1. PtPd3Sr2As4 in P-4m2: r2SCAN electrons per atom (filled shells, As 4p) 3.8, band centre from the Fermi level (filled shells, As 4p) -3.71 eV
2. Ir4VY2Ge3 in P-4m2: r2SCAN electrons per atom (filled shells, Ge 4s) 1.3, band centre from the Fermi level (filled shells, Ge 4s) -9.84 eV, electrons per atom (filled shells, Ge 4p) 2.9, band centre from the Fermi level (filled shells, Ge 4p) -4.20 eV
3. TiSbS3 in Pnma: r²SCAN+rVV10 electrons per atom (filled shells, Ti 3d) 2.7, band centre from the Fermi level (filled shells, Ti 3d) -2.88 eV, electrons per atom (filled shells, Sb 5s) 1.8, band centre from the Fermi level (filled shells, Sb 5s) -9.43 eV, electrons per atom (filled shells, Sb 5p) 2.4, electrons per atom (filled shells, S 3p) 4.6
4. Pt3Ni in Pmmm: r2SCAN electrons per atom (filled shells, Ni 3d) 8.7, band centre from the Fermi level (filled shells, Ni 3d) -2.09 eV, electrons per atom (filled shells, Pt 5d) 9.0, band centre from the Fermi level (filled shells, Pt 5d) -3.54 eV
5. Fe5MnTa2B2 in P4/mbm: r2SCAN electrons per atom (filled shells, B 2p) 2.8, band centre from the Fermi level (filled shells, B 2p) -4.29 eV
6. K2Rb2OCl2 in I4/mmm: r²SCAN+rVV10 electrons per atom (filled shells, Cl 3p) 5.8, band centre from the valence band top (filled shells, Cl 3p) -4.36 eV
7. ordered Hf0.5Ti1.5Rh3 in P21/m: r2SCAN electrons per atom (filled shells, Hf 5d) 2.8, band centre from the Fermi level (filled shells, Hf 5d) -2.97 eV, electrons per atom (filled shells, Ti 3d) 2.7, band centre from the Fermi level (filled shells, Ti 3d) -2.84 eV, electrons per atom (filled shells, Rh 4d) 8.3, band centre from the Fermi level (filled shells, Rh 4d) -3.09 eV
8. C9H15NOS in P-1: r²SCAN+rVV10 electrons per atom (filled shells, C 2p) 2.9, band centre from the valence band top (filled shells, C 2p) -4.91 eV, electrons per atom (filled shells, H 1s) 0.7, band centre from the valence band top (filled shells, H 1s) -5.34 eV, electrons per atom (filled shells, O 2p) 4.8, band centre from the valence band top (filled shells, O 2p) -3.56 eV
9. Y4Co in Fdd2: r2SCAN electrons per atom (filled shells, Y 4d) 2.0, band centre from the Fermi level (filled shells, Y 4d) -1.38 eV, electrons per atom (filled shells, Co 3d) 8.0, band centre from the Fermi level (filled shells, Co 3d) -1.89 eV
10. Sr2Pd4GaSn3 in P-4m2: r2SCAN electrons per atom (filled shells, Sn 5s) 1.5, band centre from the Fermi level (filled shells, Sn 5s) -7.57 eV, electrons per atom (filled shells, Sn 5p) 2.9, band centre from the Fermi level (filled shells, Sn 5p) -2.71 eV
11. NiSr8Ba2 in P-1: r2SCAN electrons per atom (filled shells, Ba 5p) 6.0, band centre from the Fermi level (filled shells, Ba 5p) -14.75 eV, electrons per atom (filled shells, Ni 3d) 9.2, band centre from the Fermi level (filled shells, Ni 3d) -1.50 eV
12. Ca3Ni6P5 in Pmmn: r2SCAN electrons per atom (filled shells, Ni 3d) 8.9, band centre from the Fermi level (filled shells, Ni 3d) -2.27 eV, electrons per atom (filled shells, P 3p) 4.1, band centre from the Fermi level (filled shells, P 3p) -4.23 eV
13. Pt5NiTe12 in C2/m: r²SCAN+rVV10 electrons per atom (filled shells, Ni 3d) 8.8, band centre from the Fermi level (filled shells, Ni 3d) -2.62 eV, electrons per atom (filled shells, Pt 5d) 8.8, band centre from the Fermi level (filled shells, Pt 5d) -4.36 eV, electrons per atom (filled shells, Te 5s) 1.9, band centre from the Fermi level (filled shells, Te 5s) -11.91 eV
14. SnLaSi in Cmcm: r2SCAN electrons per atom (filled shells, La 5d) 2.2, band centre from the Fermi level (filled shells, La 5d) -1.97 eV, electrons per atom (filled shells, La 4f) 0.1, band centre from the Fermi level (filled shells, La 4f) -1.42 eV, electrons per atom (filled shells, Sn 5s) 1.4, band centre from the Fermi level (filled shells, Sn 5s) -6.89 eV
15. Sb2O2Se in I4/mmm: r2SCAN electrons per atom (filled shells, Se 4p) 4.7, band centre from the valence band top (filled shells, Se 4p) -1.94 eV
16. Na2GeTeO6 in P-31c: r2SCAN electrons per atom (filled shells, Te 5p) 1.3, band centre from the valence band top (filled shells, Te 5p) -4.63 eV, electrons per atom (filled shells, O 2p) 5.0, band centre from the valence band top (filled shells, O 2p) -1.78 eV
17. Tutton salt K2Mg(SeO4)2·6H2O: r2SCAN electrons per atom (filled shells, K 3p) 6.0, band centre from the valence band top (filled shells, K 3p) -10.64 eV, electrons per atom (filled shells, H 1s) 0.4, band centre from the valence band top (filled shells, H 1s) -6.26 eV, electrons per atom (filled shells, Se 4p) 1.4, band centre from the valence band top (filled shells, Se 4p) -4.62 eV
18. Au2Zr in I4/mmm: r2SCAN electrons per atom (filled shells, Zr 4d) 3.1, band centre from the Fermi level (filled shells, Zr 4d) -3.07 eV, electrons per atom (filled shells, Au 5d) 9.6, band centre from the Fermi level (filled shells, Au 5d) -5.52 eV
19. Cs3KSe2O6 in P-3m1: r2SCAN electrons per atom (filled shells, Cs 5p) 6.0, band centre from the valence band top (filled shells, Cs 5p) -6.83 eV, electrons per atom (filled shells, K 3p) 6.0, band centre from the valence band top (filled shells, K 3p) -11.93 eV, electrons per atom (filled shells, Se 4p) 2.2, band centre from the valence band top (filled shells, Se 4p) -4.35 eV
20. Sc7FeCl12 in R-3: r2SCAN electrons per atom (filled shells, Fe 3d) 7.0, band centre from the valence band top (filled shells, Fe 3d) -1.63 eV, electrons per atom (filled shells, Sc 3d) 1.7, band centre from the valence band top (filled shells, Sc 3d) -2.84 eV, electrons per atom (filled shells, Cl 3p) 5.5, band centre from the valence band top (filled shells, Cl 3p) -5.74 eV
21. Ca3InN3 in P21/c: r2SCAN electrons per atom (filled shells, In 5s) 0.9, band centre from the valence band top (filled shells, In 5s) -5.78 eV, electrons per atom (filled shells, In 5p) 1.4, band centre from the valence band top (filled shells, In 5p) -3.43 eV, electrons per atom (filled shells, N 2p) 4.6, band centre from the valence band top (filled shells, N 2p) -1.19 eV
22. C5H2AgN5 in Pna21: r²SCAN+rVV10 electrons per atom (filled shells, Ag 4d) 9.8, band centre from the valence band top (filled shells, Ag 4d) -2.19 eV, electrons per atom (filled shells, C 2p) 2.2, band centre from the valence band top (filled shells, C 2p) -5.82 eV, electrons per atom (filled shells, N 2p) 3.7, band centre from the valence band top (filled shells, N 2p) -4.79 eV
23. C7H7IO in Pca21: r²SCAN+rVV10 electrons per atom (filled shells, C 2p) 2.8, band centre from the valence band top (filled shells, C 2p) -5.09 eV, electrons per atom (filled shells, H 1s) 0.7, band centre from the valence band top (filled shells, H 1s) -5.85 eV, electrons per atom (filled shells, O 2p) 4.2, band centre from the valence band top (filled shells, O 2p) -4.81 eV
24. Pt4BaP6 in C2/c: r2SCAN electrons per atom (filled shells, Ba 5p) 5.9, band centre from the valence band top (filled shells, Ba 5p) -13.00 eV, electrons per atom (filled shells, Pt 5d) 8.8, band centre from the valence band top (filled shells, Pt 5d) -3.73 eV, electrons per atom (filled shells, P 3p) 3.6, band centre from the valence band top (filled shells, P 3p) -3.97 eV